Computed values

formula  symmetry  system  theory  remark  result
Pd5B2 (100)  No. 15  -  RPBE  -  RPBE adsorption energy of O -0.31 eV
Pr3Au5In  No. 31  slab: large  RPBE  −1.80 eV and −2.22 eV on other faces  RPBE adsorption energy of O -1.75 eV
TaPd5  Cmmm  (010) surface  RPBE  -  RPBE adsorption energy of O 1.52 eV; E_ads of CO (RPBE) -0.77 eV; difference in adsorption energy (O minus CO) calculated with the RPBE functional 2.299 eV